DFT results

- CaLaAl₃O₇ (space group P2₁): r2SCAN unit cell volume 313.9 Å³, number of formula units Z 2